Simulation summary

Within r2SCAN+rVV10, SiAs2Se7 (P1) is found to have a volume of the unit cell (80 atoms) of 2323 Å³ and a volume per atom of 29.04 Å³.

Within PET-OMat-S+D3(BJ) (machine-learned potential), Na2SrCoO4 (No. 82) is found to have a cell volume of 211.8 Å³, a number of formula units Z of 2 and a volume per atom of 13.24 Å³.

Within PBEsol, Li3VS3Se (No. 160) is found to have a unit-cell volume (hexagonal axes) of 627.8 Å³ and a number of atoms in the cell of 24.

Within r2SCAN, CsLuMo2O8 (P-3m1) is found to have a unit-cell volume of 250.4 Å³, a number of formula units Z of 1 and a volume per atom of 20.87 Å³.

Cd2P3I (C2/c) was studied in r2SCAN, where its unit-cell volume equals 581.8 Å³ and its number of atoms in the cell equals 24.

Within HSE06, Bi3SbO8 (No. 2) is found to have a unit cell volume (Z = 1) of 166.8 Å³.

Within PET-OMat-S (machine-learned potential), HfMoZrCN2 (Cmcm) is found to have a unit cell volume of 277.4 Å³ and a number of atoms in the cell of 24.

Pb6HgSe3Te4 (No. 160) was studied in PBEsol, where its volume of the unit cell (hexagonal axes) equals 1674 Å³, its number of formula units Z equals 3 and its volume per atom equals 39.87 Å³.

Within PET-OMat-S (machine-learned potential), SnSi7C5Ge3 (No. 6) is found to have a cell volume of 230.7 Å³ and a number of formula units Z of 1.

RuAsO4 (I41md) was studied in HSE06, where its cell volume equals 237.0 Å³ and its number of atoms in the cell equals 24.

Within PET-OMat-S (machine-learned potential), LaNiON (No. 47) is found to have a unit-cell volume of 54.14 Å³, a number of formula units Z of 1 and a volume per atom of 13.54 Å³.

Within rVV10, Zr3PtS4Se4 (No. 156) is found to have a unit-cell volume of 284.1 Å³, a number of formula units Z of 1 and a volume per atom of 23.68 Å³.

Within HSE12s, Zr2S (No. 164) is found to have a conventional cell volume of 60.03 Å³ and a number of formula units Z of 1.

ThRh3 (Pm-3m) was studied in PBE, where its cell volume V equals 70.28 Å³ and its number of formula units Z equals 1.

CsRbPdF4 (Pmmm) was studied in LC-ωPBE, where its volume of the unit cell equals 165.7 Å³ and its number of formula units Z equals 1.

PtAsS (No. 29) was studied in r2SCAN, where its volume of the unit cell equals 215.5 Å³ and its number of atoms in the cell equals 12.